DFT results

| Crystal | Space group | Functional | Remark | Calculated band gap E_g [eV] |
|---|---|---|---|---|
| Cs2Au2TiTe4 | C222, No. 21 | HSE06 | - | 1.33 |
| DyPtSb | F-43m, No. 216 | HSE06 | 4f levels left out | 0.77 |
| MnSiP5 | Cm | HSE06 | - | 1.07 |
| KZnPdCl6 | C2, No. 5 | HSE06 | - | 1.90 |
| RbHoTe2 | R-3m, No. 166 | r2SCAN+rVV10 | 4f levels left out | 1.59 |
| Ba3CaLa2Cu6O13 | Cm, No. 8 | HSE06 | - | 2.20 |
| PdAgSn | P4/nmm | r2SCAN | - | 0.00 |
| Pu3I7Cl | P3m1, No. 156 | r2SCAN+rVV10 | - | 0.00 |
| ordered ZnS0.25Se0.75 | P3m1, No. 156 | HSE06 | - | 2.45 |
| Cd2ZnHg5S2Te6 | Cm | PBEsol | - | 0.00 |
| MgGa2SiAs4 | I-42m, No. 121 | HSE06 | - | 1.55 |
| orthorhombic Cd2SnO4 | - | HSE06 | - | 2.01 |